According to DFT-r2SCAN, Hf5NbRu4 (P4/mmm) has an absorption of a small sphere in water (400 to 700 nm) of 13 μm²/μm³ and an absorption of a small sphere in water (700 to 1350 nm) of 4.8 μm²/μm³.
According to DFT-r2SCAN, KTa3O6(TeO3)2 (#57) has an electron density of states mass of 3.8 m_e, an effective density of conduction states at 300 K of 1.9e+20 per cm³, a distance to the next conduction band of 0.00 eV, a hole mass of 5.9 m_e, a hole density of states mass of 6.9 m_e and an effective density of valence states at 300 K of 4.5e+20 per cm³.
At the DFT-r2SCAN level, Mg2Zr3TiC2 (#156) shows an energy of formation of -0.51 eV/atom.
According to HSE06+D3, cubic cadmium(II) selenide (#216) has a net moment of 0.00 μB/atom.
According to SevenNet-l3i5 (machine-learned potential), ScBiIn2O6 (#187) has a shear modulus (Hill average) of 43.55 GPa, a Young's modulus (Hill average) of 118.1 GPa, an elastic constant C11 of 204.9 GPa, an elastic constant C12 of 139.4 GPa, an elastic constant C13 of 99.80 GPa and an elastic constant C33 of 167.3 GPa.
At the DFT-r2SCAN level, Zn3FeCr8S16 (#160) shows a rms displacement at 298 K (S, c) of 0.078 Å and a rms displacement at 298 K (S, perpendicular to c) of 0.078 Å.
At the DFT-r2SCAN level, Na2ScTiO4 (P2/m) (+2.4% biaxial strain in the (001) plane) shows a lattice constant a of 5.505 Å, a lattice constant b of 3.163 Å, a lattice constant c of 5.607 Å, a density of 3.645 g/cm³, a mean distance to the nearest neighbour of 2.182 Å and a shortest distance from Ti to its first shell of neighbours of 2.089 Å.
According to DFT-r2SCAN, Ru2ZrAl (P4/mmm) has a nearest neighbours (Ru–Al) of 2.71 Å and a nearest neighbours (Ru–Zr) of 2.71 Å.
According to DFT-r2SCAN, KLaO2 (#194) has an electron density of states mass of 2.2 m_e, an effective density of conduction states at 300 K of 8.2e+19 per cm³, a distance to the next conduction band of 0.45 eV, a hole mass of 2.9 m_e, a hole density of states mass of 4.8 m_e and an effective density of valence states at 300 K of 2.6e+20 per cm³.
At the r²SCAN+rVV10 level, AlSi2Te6 (#15) shows an electrons per atom (filled shells, Al 3p) of 1.9, an electrons per atom (filled shells, Si 3p) of 2.5, an electrons per atom (filled shells, Te 5s) of 1.8, a band centre from the Fermi level (filled shells, Te 5s) of -10.76 eV, an electrons per atom (filled shells, Te 5p) of 4.2 and a band centre from the Fermi level (filled shells, Te 5p) of -2.39 eV.
According to r²SCAN with HSE06 band edges, Cr on Al's site in AlN (P42/mnm) (in the growth that favours it most) has a formation energy with Fermi level in mid gap of 1.58 eV.
At the PET-OMAD-S (machine-learned potential) level, Ti5Al2 (#12) (at 12 GPa) shows a lowest optical phonon at the zone centre (negative if imaginary) of 177.7 cm⁻¹.
According to DFT-r2SCAN, V5C4N (#166) has a density of 5.944 g/cm³, a mean distance to the nearest neighbour of 2.059 Å, a lattice constant a of 2.925 Å, a lattice constant c of 35.83 Å and a mean distance from the V site to its 6 nearest neighbours of 2.068 Å.
According to DFT-r2SCAN, the (100) surface of double perovskite Ba2MgWO6 (Fm-3m) (ending in half a plane of Ba over O, from the bulk band edges) has a surface ionization energy of 3.92 eV.
At the DFT-r2SCAN level, the 193Ir Mössbauer spectrum of La2CoIrN (#123) shows an isomer shift against Ir metal (Ir) of 1.95 mm/s.
According to DFT-r2SCAN, SrGa2As2O7 (#155) (remark: signs depend on the cell's orientation) has a second-harmonic coefficient (d11) of 2.23 pm/V.
According to r²SCAN+U shifted to the HSE06 gap, CrVF5 (#15) has a calculated onset above band gap of 0.00 eV, an onset of direct absorption at 10 per μm of 3.52 eV, a direct absorption at 589 nm of 0.00 per μm and an efficiency of an ideal solar cell 0.5 μm thick by direct absorption of 12.3 %.
At the r²SCAN+rVV10 level, FrSnS3 (P-1) shows an electron mass (at 20° from c) of 0.48 m_e, an electron mass (at 10° from a) of 1.1 m_e and an electron mass (at 13° from the normal to the ac plane) of 4.2 m_e.
At the DFT-PBEsol level, IrCu3 (#47) shows an energy of formation of 0.14 eV/atom.
According to r²SCAN+rVV10 with HSE06 band edges, a film of L21 Co2FeAl (110) on perovskite CaSnO3 (001) (remark: this method failed a lab check: a barrier's change between two metals on one substrate) has an electron barrier of 0.207 eV and a hole barrier of 4.00 eV.
At the BEEF-vdW level, cubic double perovskite strontium aluminum tantalate (-1.2% strain applied along the [001] axis) (remark: without LO-TO splitting) shows a top optical phonon of 836 cm-1.
According to DFT-r2SCAN, WCoIr2 (Cmcm) has a log moment slope with log volume of 1.98 and a hydrostatic bulk modulus of 316 GPa.
At the DFT-r2SCAN level, Mg4V2O9 (#165) shows a highest mode slope of 4.0 cm-1/GPa, a highest mode Gruneisen parameter of 0.83, a least Gruneisen parameter of modes from 50 cm-1 of 0.71 and a bulk modulus of 169 GPa.
At the r²SCAN+rVV10 and r²SCAN level, wurtzite aluminium antimonide (remark: signs depend on the cell's orientation) shows a piezoelectric strain coefficient (d15) of -0.1 pC/N, a piezoelectric strain coefficient (d31) of 0.3 pC/N and a piezoelectric strain coefficient (d33) of -1.0 pC/N.